Computed values

NbGa2 [No. 62]
functional: r²SCAN
first-neighbor distance r(Ga–Ga): 2.60 Å
closest Nb–Ga contact distance: 2.65 Å

Sm3GaO6 [No. 36]
functional: r²SCAN
closest Ga–O contact distance: 1.84 Å
closest Sm–O contact distance: 2.26 Å

In2SnSe4 [No. 111]
functional: r2SCAN+rVV10
closest In–Se contact distance: 2.61 Å
closest Sn–Se contact distance: 2.88 Å

Ba2In2Sb3 [No. 12]
functional: r2SCAN+rVV10
closest In–Sb contact distance: 2.82 Å
closest Ba–Sb contact distance: 3.49 Å

Cs2PbMgBr6 [No. 225]
functional: r2SCAN+rVV10
closest Mg–Br contact distance: 2.65 Å
closest Pb–Br contact distance: 2.95 Å
closest Cs–Br contact distance: 3.97 Å

NiScInTe3 [No. 63]
functional: r2SCAN+rVV10
closest Ni–Te contact distance: 2.52 Å
closest Sc–Te contact distance: 2.90 Å
closest In–Te contact distance: 3.19 Å

NiCu3Au2 [No. 65]
functional: r²SCAN
closest Ni–Cu contact distance: 2.45 Å
closest Cu–Au contact distance: 2.56 Å

CuGeO3 [No. 14]
functional: r²SCAN
closest Ge–O contact distance: 1.78 Å
closest Cu–O contact distance: 1.87 Å

C14H38N8NiO12 [No. 2]
functional: r2SCAN+rVV10
closest N–Ni contact distance: 2.08 Å

CeAgSn [P63mc]
functional: r²SCAN
closest Ag–Sn contact distance: 2.84 Å
closest Ce–Ag contact distance: 3.18 Å

LaTaRu2 [No. 123]
functional: r²SCAN
closest Ta–Ru contact distance: 2.69 Å
closest La–Ru contact distance: 3.16 Å

LaTiN2 [No. 59]
functional: r²SCAN
closest Ti–N contact distance: 1.97 Å
closest La–N contact distance: 2.52 Å

Cs2Na2ZnAs2 [No. 166]
functional: r2SCAN+rVV10
closest Zn–As contact distance: 2.27 Å
closest Na–As contact distance: 3.21 Å
closest Cs–As contact distance: 3.48 Å

Sc5AlSb2 [No. 140]
functional: r²SCAN
first-neighbor distance r(Al–Al): 2.84 Å
first-neighbor distance r(Sc–Sc): 2.84 Å
closest Sc–Sb contact distance: 2.92 Å
closest Sc–Al contact distance: 2.93 Å

Rb2UHfS6 [No. 166]
functional: r2SCAN+rVV10
closest Hf–S contact distance: 2.48 Å
closest U–S contact distance: 2.53 Å
closest Rb–S contact distance: 3.57 Å

La4Bi2N2Se [C2/m]
functional: r2SCAN+rVV10
closest La–N contact distance: 2.25 Å
closest La–Se contact distance: 3.03 Å
first-neighbor distance r(Bi–Bi): 3.11 Å

Ta3CrGa2C2 [No. 156]
functional: r²SCAN
closest Cr–C contact distance: 2.02 Å
closest Ta–C contact distance: 2.16 Å
closest Cr–Ga contact distance: 2.73 Å
closest Ta–Ga contact distance: 2.80 Å

Tl2MnHf2Se6 [C2/m]
functional: r2SCAN+rVV10
closest Hf–Se contact distance: 2.67 Å
closest Mn–Se contact distance: 2.71 Å
closest Tl–Se contact distance: 3.23 Å

TlPb2PuBr8 [No. 10]
functional: r2SCAN+rVV10
closest Pu–Br contact distance: 2.86 Å
closest Pb–Br contact distance: 2.94 Å
closest Tl–Br contact distance: 3.21 Å

Zr3N4 [No. 166]
functional: r²SCAN
closest Zr–N contact distance: 2.05 Å

Sr2Pd3ZnSb4 [P-4m2]
functional: r²SCAN
closest Pd–Sb contact distance: 2.65 Å
closest Zn–Sb contact distance: 2.75 Å
closest Sr–Sb contact distance: 3.50 Å

V12CrGa3 [No. 47]
functional: r²SCAN
first-neighbor distance r(V–V): 2.30 Å
closest V–Cr contact distance: 2.60 Å
closest V–Ga contact distance: 2.65 Å

Ta5P4 [No. 87]
functional: r²SCAN
closest Ta–P contact distance: 2.54 Å

Ba3Ca3Ag4 [No. 38]
functional: r²SCAN
first-neighbor distance r(Ag–Ag): 2.86 Å
closest Ca–Ag contact distance: 3.21 Å
closest Ba–Ag contact distance: 3.48 Å

Sr2GaNbO6 [C2/m]
functional: r²SCAN
closest Ga–O contact distance: 1.98 Å
closest Nb–O contact distance: 1.98 Å
closest Sr–O contact distance: 2.59 Å

LiBaAsF6 [No. 149]
functional: r²SCAN
closest Li–F contact distance: 2.04 Å
closest As–F contact distance: 2.05 Å
closest Ba–F contact distance: 2.62 Å

Ba2TiVO6 [No. 139]
functional: r2SCAN+U
closest V–O contact distance: 1.86 Å
closest Ti–O contact distance: 1.97 Å
closest Ba–O contact distance: 2.81 Å

LaYMg14 [No. 38]
functional: r²SCAN
first-neighbor distance r(Mg–Mg): 3.07 Å
closest Y–Mg contact distance: 3.19 Å
closest La–Mg contact distance: 3.20 Å

WMnCoIr [No. 47]
functional: r²SCAN
closest Co–Ir contact distance: 2.63 Å
closest W–Mn contact distance: 2.63 Å

Y4ZnSi3 [Pmm2]
functional: r²SCAN
closest Zn–Si contact distance: 2.50 Å
first-neighbor distance r(Si–Si): 2.52 Å
closest Y–Si contact distance: 2.97 Å
closest Y–Zn contact distance: 3.00 Å

Li2PdAuCd4 [No. 123]
functional: r²SCAN
closest Li–Cd contact distance: 2.81 Å
closest Pd–Cd contact distance: 2.81 Å
closest Au–Cd contact distance: 2.87 Å

Rb2ReBr4F2 [No. 12]
functional: r2SCAN+rVV10
closest Re–F contact distance: 1.96 Å
closest Re–Br contact distance: 2.52 Å
closest Rb–F contact distance: 2.83 Å